First-principles data

Task: estimate the r2SCAN+rVV10 result for AlRb₂BS₄ in Fddd.
Answer: EFG tensor eigenvalue Vzz for S 9.98 ×10²¹ V/m², ηQ(S) 0.67, size of the S NMR quadrupolar coupling CQ 16.7 MHz and highest pure quadrupole resonance frequency of sulfur 8.98 MHz

Q: What does r2SCAN+rVV10 give for SnSr₂Se₃ in Immm?
A: The EFG tensor eigenvalue Vzz for Sr is -0.83 ×10²¹ V/m², the ηQ(Sr) is 0.29, the size of the Sr NMR quadrupolar coupling CQ is 6.11 MHz, the highest pure quadrupole resonance frequency of strontium is 1.01 MHz, the EFG tensor eigenvalue Vzz for Sn is -2.10 ×10²¹ V/m² and the ηQ(Sn) is 0.26.

Task: estimate the DFT (r2SCAN) result for Re₂CdBa₃O₉ in P-3m1.
Answer: EFG tensor eigenvalue Vzz for Cd -2.18 ×10²¹ V/m², ηQ(Cd) 0.61, EFG tensor eigenvalue Vzz for Re 5.93 ×10²¹ V/m², ηQ(Re) 0.02, size of the Re NMR quadrupolar coupling CQ 278 MHz and highest pure quadrupole resonance frequency of rhenium 83.5 MHz

Task: estimate the DFT (r2SCAN) result for Mo₅SiP₂ in Immm.
Answer: EFG tensor eigenvalue Vzz for Si -2.58 ×10²¹ V/m², ηQ(Si) 0.21, EFG tensor eigenvalue Vzz for P 2.11 ×10²¹ V/m² and ηQ(P) 0.28